* orthorhombic CuPd₂Al₄ [Cmmm]: hybrid DFT (HSE06) calculated VBM–CBM gap 0.00 eV
* monoclinic Li₂In₂SiSe₆ [Cc], substitutional Mg impurity at the Li site, Wyck. 4a, frac. coords. 0.21 0.3 0.67, most defect-favoring growth limit: r2SCAN+rVV10 with HSE06 band edges (remark: further charges may be stable) formation energy ΔEf with the Fermi level at the center of the bandgap 0.12 eV